## (001) monoclinic Ca2BiF surface in #14, 6.9 Å thick
r²SCAN+SOC results
surface electron affinity (EA): 2.23 eV

## (110) tetragonal Sr3CaMn2O8 surface in #99, top layer half a plane of O, then Sr3CaMn2O4, from the bulk band edges
r²SCAN+U results
surface electron affinity (EA): 4.64 eV

## orthorhombic strontium orthoplumbate (Sr2PbO4) in #55, (010) surface plane, top layer O, then Sr, from the bulk band edges
DFT-r2SCAN results
surface electron affinity (EA): 2.71 eV

## (110) monoclinic La3NOS2 surface in #12, 7.8 Å thick
DFT-HSE06 results
surface electron affinity (EA): 1.57 eV